DFT results

r²SCAN predicts that rock-salt LaO in Fm-3m has an E_f of -3.1 eV/atom.
r2SCAN+rVV10 predicts that Cs2LiAlCl6 in P-3m1 has an E_f of -2.2 eV/atom.
r2SCAN+rVV10 gives Li3PaTe4 in P2/c an E_f of -1.1 eV/atom.
DFT-LDA predicts that CsScS2 in R-3m, No. 166 (remark: doubtful: it includes the strain energy of another functional's geometry) has an E_f of -1.9 eV/atom.
r²SCAN gives ZrRuAs in Pnma, No. 62 an E_f of -1.0 eV/atom.
r²SCAN gives Ba2CaBi2 in P-3m1, No. 164 an E_f of -1.0 eV/atom.
r²SCAN predicts that Ti2CuGa in P4/mmm, No. 123 has an E_f of -0.3 eV/atom.
r²SCAN gives LaRhGa in P-62m, No. 189 an E_f of -0.8 eV/atom.
rev-vdW-DF2 predicts that ScHf3Zr2 in P-62m has an E_f of 0.0 eV/atom.
SCAN predicts that Mo4B2SnGe in P-6m2, No. 187 has an E_f of -0.2 eV/atom.
SCAN+rVV10 predicts that orthorhombic CsSnBr3 in Pnma, No. 62 has an E_f of -1.5 eV/atom.
r²SCAN predicts that Pd2AsTe in P2_1/c, No. 14 has an E_f of -0.3 eV/atom.
r2SCAN+rVV10 predicts that C2H4N4 in P2_1/c, No. 14 (remark: doubtful: it includes the strain energy of another functional's geometry) has an E_f of -0.1 eV/atom.
r2SCAN+U gives CaMgNp2O8 in Cmmm, No. 65 an E_f of -3.1 eV/atom.
HSE predicts that TiVSTe3 in P3m1, No. 156 (remark: doubtful: it includes the strain energy of another functional's geometry) has an E_f of -0.8 eV/atom.
HSE gives Sr2InO3F in P4/nmm, No. 129 an E_f of -2.6 eV/atom.
WC gives CrPt6Pb in P4/mmm (remark: doubtful: it includes the strain energy of another functional's geometry) an E_f of -0.1 eV/atom.
r2SCAN+rVV10 gives Rb6O2Se in C2/m an E_f of -1.1 eV/atom.
r2SCAN+rVV10 gives YPSe3 in Pc, No. 7 an E_f of -1.1 eV/atom.
r2SCAN+rVV10 predicts that YScSe3 in R3c, No. 161 has an E_f of -2.0 eV/atom.
r2SCAN+rVV10 predicts that (NF3)(CF4) in P21/m has an E_f of -1.4 eV/atom.
GGA-PBEsol gives Ti3Zn in Pm-3n an E_f of -0.1 eV/atom.
r²SCAN predicts that sodalite-type Mg4P6N12S has an E_f of -1.0 eV/atom.
r²SCAN gives Sr3PtAl3Ge2 in P-62m an E_f of -0.7 eV/atom.